Computed values

Formula & Space group & Functional & Result \\
\hline
C$_{20}$H$_{12}$Br$_{2}$N$_{2}$ & P$\bar{1}$, #2 & r²SCAN+rVV10 & unit cell volume 794.2 Å³; number of atoms in the cell 72; volume per atom 11.03 Å³ \\
B2SeS2 & I-42d & r²SCAN+rVV10 & unit cell volume (Z = 16) 1537 Å³ \\
SrTi2SnO6 & R32 & r²SCAN & unit cell volume (hexagonal axes) 357.9 Å³; number of atoms in the cell 30 \\
BaMg$_{2}$PtSi & I4mm, #107 & r²SCAN-L & unit cell volume (Z = 2) 232.4 Å³; volume per atom 23.24 Å³ \\
YAgCdP$_{2}$ & P3m1, #156 & BEEF-vdW & unit cell volume (5 atoms) 107.0 Å³ \\
CaMgAg$_{5}$ & I$\bar{4}$m2, #119 & BEEF-vdW & unit cell volume 296.7 Å³; number of atoms in the cell 14 \\
Cs$_{2}$YAgF$_{6}$ & Fm$\bar{3}$m, #225 & r²SCAN & unit cell volume 784.3 Å³; number of atoms in the cell 40; volume per atom 19.61 Å³ \\
Ca$_{3}$AsF$_{3}$ & P2$_{1}$/m, #11 & r²SCAN & unit cell volume (Z = 2) 299.4 Å³ \\